PBEsol gives Au₃In₂ in Fddd (remark: doubtful: it relaxed to a cell whose proportions differ from the given one's by over 8%) a volume of the unit cell (40 atoms) of 815.4 Å³.
GAM gives Ni2Ga2Al in P-3m1 a cell volume V (Z = 1) of 70.19 Å³.
PBEsol gives Fe₅Ir in P4/mmm a unit-cell volume of 69.05 Å³, a number of atoms in the cell of 6 and a volume per atom of 11.51 Å³.
PBEsol gives MoIrAl in Imma a unit cell volume (Z = 4) of 174.0 Å³.
PBEsol+SOC predicts that U3Si in I4/mcm has a cell volume (16 atoms) of 296.3 Å³ and a volume per atom of 18.52 Å³.
PBEsol gives Ti₃MoIr in Cmcm a cell volume of 301.2 Å³, a number of formula units Z of 4 and a volume per atom of 15.06 Å³.
r2SCAN+D3(BJ) gives OsOBr₂ in Immm a volume of the unit cell of 167.6 Å³ and a number of atoms in the cell of 8.
revTPSS predicts that NaCeP₂Se₆ in P2₁/c has a cell volume V (Z = 4) of 1028 Å³.
r2SCAN+SOC gives ZrVC in I-42d a unit cell volume (24 atoms) of 335.3 Å³.
LDA predicts that Sr2Bi2O5 in Pnma has a conventional cell volume of 638.3 Å³ and a number of atoms in the cell of 36.
MACE-MPA-0 (machine-learned potential) predicts that TiCu₅ in Cmmm has a unit cell volume (Z = 2) of 154.3 Å³.
r²SCAN gives Hf2(CN2)N2 in P-3m1 a volume of the unit cell (Z = 1) of 85.89 Å³ and a volume per atom of 12.27 Å³.
PET-OMat-S (machine-learned potential) gives InAl₂Sb₃ in P3m1 a conventional cell volume (6 atoms) of 193.4 Å³.
PET-OMat-S+D3(BJ) (machine-learned potential) gives brucite (MgH₂O₂) a volume of the conventional unit cell (Z = 1) of 39.55 Å³.
PBEsol gives TiNi₃ in Fm3̄m a volume of the unit cell of 183.3 Å³ and a number of formula units Z of 4.
r²SCAN predicts that Li₂Mn₂GeO₅ in Pnma has a unit-cell volume (40 atoms) of 449.6 Å³ and a volume per atom of 11.24 Å³.
r²SCAN gives FeCuSb6 in C2/m a volume of the unit cell (32 atoms) of 785.6 Å³.
PBE predicts that WTiO4 in Pnc2 has a unit-cell volume (Z = 2) of 131.3 Å³ and a volume per atom of 10.94 Å³.
PET-OMat-S (machine-learned potential) gives ordered MgGeS₁.₅Se₀.₅ in R3̄m a cell volume V (hexagonal axes) of 474.3 Å³ and a number of atoms in the cell of 24.
r²SCAN predicts that orthorhombic zirconium(IV) molybdate has a unit cell volume of 398.8 Å³ and a number of formula units Z of 2.
r²SCAN predicts that InGa₄Al₃P₈ in R3m has a volume of the unit cell (hexagonal axes) of 1009 Å³ and a number of formula units Z of 3.
PET-OMAD-S (machine-learned potential) gives Hf₃ZrPt₄Ga₂Bi₂ in C2 a volume of the conventional unit cell of 497.8 Å³, a number of formula units Z of 2 and a volume per atom of 20.74 Å³.
PBEsol predicts that CaMgIn2 in Fm-3m has a unit cell volume of 393.3 Å³ and a number of atoms in the cell of 16.
r²SCAN gives YGa₃ in Pm3̄m a cell volume V (4 atoms) of 76.60 Å³ and a volume per atom of 19.15 Å³.
PBEsol predicts that rock-salt calcium monoselenide in Fm3̄m has a volume of the conventional unit cell (8 atoms) of 202.1 Å³ and a volume per atom of 25.27 Å³.
PBE gives YSi2TaO8 in I-4 a unit cell volume of 244.5 Å³, a number of formula units Z of 2 and a volume per atom of 10.19 Å³.
AM05 predicts that In₄PNSb₂ in Amm2 has a volume of the unit cell (16 atoms) of 437.0 Å³ and a volume per atom of 27.31 Å³.
PET-MAD-S 1.6 (machine-learned potential) gives β-tritin tetranitride a unit cell volume (14 atoms) of 234.6 Å³.
HISS predicts that KHCl₂ in R3̄m has a unit cell volume (hexagonal axes, Z = 3) of 371.7 Å³.
PBEsol gives NiGaSn₂O₆ in R3 a unit cell volume (hexagonal axes, 30 atoms) of 340.5 Å³.
r²SCAN predicts that Hf₃Ti₃Si₄ in Amm2 has a cell volume V of 330.5 Å³, a number of formula units Z of 2 and a volume per atom of 16.52 Å³.
PET-OMAD-S (machine-learned potential) gives ScYGaN₃ in P3m1 a volume of the unit cell (6 atoms) of 69.43 Å³.